First-principles data

GdB6 [#221] by HSE06 → cell volume V (Z = 1) 68.56 Å³
Y4Ti3SnO14 [#166] by PBEsol → unit cell volume (hexagonal axes) 781.4 Å³, number of formula units Z 3
Ga3AlP4 [#115] by SevenNet-0 (machine-learned potential) → unit cell volume 167.1 Å³, number of formula units Z 1
RbIn2BrCl2 [#71] by optB86b-vdW → unit cell volume 413.2 Å³, number of formula units Z 2, volume per atom 34.43 Å³
Er2Au [Pnma] by r²SCAN → unit-cell volume (Z = 4) 301.0 Å³
Ti2MoCr [#225] by r²SCAN (remark: not the ground state) → unit cell volume 251.4 Å³, number of formula units Z 4
ordered Mg2Sn0.75Ge0.25 [#221] by PET-OMAD-S (machine-learned potential) → cell volume (12 atoms) 294.1 Å³
Al5Sb2As3 [#8] by PET-OMAD-S (machine-learned potential) → unit cell volume 504.0 Å³, number of formula units Z 2, volume per atom 25.20 Å³
LaBiO2Te [#107] by PBEsol → unit-cell volume (10 atoms) 206.4 Å³
Ga4AlP4N [#8] by SevenNet-0 (machine-learned potential) → volume of the conventional unit cell (20 atoms) 382.5 Å³
In2GeSe2 [#160] by r²SCAN → unit-cell volume (hexagonal axes) 876.3 Å³, number of formula units Z 6
SnSi8C [#160] by r²SCAN → unit-cell volume (hexagonal axes) 582.8 Å³, number of formula units Z 3, volume per atom 19.43 Å³